DFT results

When Sr2PtNiO6 (R-3) is calculated with GGA-PBEsol, the volume of the unit cell (hexagonal axes, 30 atoms) is 348.0 Å³. We ran r²SCAN on CsSmO2 (P63/mmc) and found that its volume of the unit cell is 156.6 Å³ and its number of formula units Z is 2. When Na₄FeSbO₆ (C2, No. 5) is calculated with r2SCAN+U, the volume of the unit cell (Z = 2) is 274.1 Å³. When ZnHfO₃ (R3̄, No. 148) is calculated with LDA+U, the volume of the unit cell (hexagonal axes) is 317.8 Å³ and the number of atoms in the cell is 30. We ran HSE06 on CoFe₇ (Fm3̄m, No. 225) and found that its volume of the unit cell is 403.9 Å³ and its number of formula units Z is 4. When LaIr₂ (Fd3̄m, No. 227) is calculated with r²SCAN, the volume of the unit cell is 458.4 Å³ and the number of formula units Z is 8. When cubic HgTe (F4̄3m, No. 216) is calculated with Hartree-Fock+SOC, the volume of the unit cell (8 atoms) is 300.6 Å³. We ran GGA-PBEsol on AlPO₄ (I4̄, No. 82) and found that its volume of the unit cell is 189.3 Å³, its number of formula units Z is 2 and its volume per atom is 15.77 Å³. When reidite (ZrSiO₄) is calculated with CHGNet 0.3.0 (machine-learned potential), the volume of the unit cell is 244.1 Å³, the number of atoms in the cell is 24 and the volume per atom is 10.17 Å³. We ran PET-OMat-S+D3(BJ) (machine-learned potential) on Cu2ZnSnS4 (I-42m) and found that its volume of the unit cell is 312.3 Å³ and its number of formula units Z is 2. We ran PET-OMat-S+D3(BJ) (machine-learned potential) on NaMg₄LaP₄ (P2/m, No. 10) and found that its volume of the unit cell (10 atoms) is 215.0 Å³ and its volume per atom is 21.50 Å³. We ran MACE-MPA-0 (machine-learned potential) on Ru₃Co₂ (P3̄m1, No. 164) and found that its volume of the unit cell is 128.5 Å³ and its number of formula units Z is 2. When NbAl₁₂ (Im3̄, No. 204) is calculated with SevenNet-0 (machine-learned potential), the volume of the unit cell (26 atoms) is 440.6 Å³ and the volume per atom is 16.95 Å³. We ran r2SCAN+rVV10 on Ta₃CN (P6₃mc, No. 186) and found that its volume of the unit cell is 123.7 Å³ and its number of formula units Z is 2. When CdGa₂O₄ (P4̄2m, No. 111) is calculated with r²SCAN, the volume of the unit cell (7 atoms) is 98.35 Å³. When Cs₃Cl₂I (P3̄m1, No. 164) is calculated with SevenNet-0 (machine-learned potential), the volume of the unit cell (6 atoms) is 290.6 Å³ and the volume per atom is 48.43 Å³. When NbMoN₂ (P4/mmm, No. 123) is calculated with MACE-MPA-0 (machine-learned potential), the volume of the unit cell is 43.38 Å³ and the number of formula units Z is 1. When InGa₂P₃ (Imm2, No. 44) is calculated with GGA-PBEsol, the volume of the unit cell (12 atoms) is 260.6 Å³. When Sc₃B₄ (Immm, No. 71) is calculated with r²SCAN, the volume of the unit cell (Z = 2) is 167.4 Å³ and the volume per atom is 11.96 Å³. When GaN is calculated with revTPSS, the volume of the unit cell is 46.40 Å³ and the number of atoms in the cell is 4. We ran MACE-MPA-0 (machine-learned potential) on CrAu₄ (I4/m, No. 87) and found that its volume of the unit cell (Z = 2) is 175.7 Å³ and its volume per atom is 17.57 Å³. When Ti₂PbSi₃ (Pmmn, No. 59) is calculated with r²SCAN, the volume of the unit cell is 203.4 Å³ and the number of formula units Z is 2. When SrAl (Pm3̄m, No. 221) is calculated with HSE06, the volume of the unit cell (Z = 1) is 61.13 Å³ and the volume per atom is 30.57 Å³. We ran MS-B86bl on PbO2 (Pnma) and found that its volume of the unit cell (Z = 4) is 167.2 Å³. We ran PET-OMat-S (machine-learned potential) on ordered PtI₀.₅Br₁.₅ (P1, No. 1) and found that its volume of the unit cell (12 atoms) is 424.8 Å³. We ran r²SCAN on Cu12VAs3S16 (R3c) and found that its volume of the unit cell (hexagonal axes, Z = 6) is 3469 Å³. We ran GGA-PBEsol on Cd2Zn2Se3Te (Cm) and found that its volume of the unit cell is 423.7 Å³ and its number of atoms in the cell is 16. When Ba2PdGe3 (P6/mmm) is calculated with r²SCAN, the volume of the unit cell (Z = 2) is 326.3 Å³. We ran r2SCAN+rVV10 on Tb₆FeBi₂ (P6̄2m, No. 189) and found that its volume of the unit cell (9 atoms) is 250.9 Å³. We ran r²SCAN on Ba₃Au₃Ag₂ (Cmcm, No. 63) and found that its volume of the unit cell is 963.4 Å³, its number of atoms in the cell is 32 and its volume per atom is 30.10 Å³. We ran RPBE on rock-salt VO (Fm-3m) and found that its volume of the unit cell (Z = 4) is 79.44 Å³ and its volume per atom is 9.930 Å³. We ran r²SCAN on Ta₄CoP (I422, No. 97) and found that its volume of the unit cell (Z = 2) is 184.2 Å³.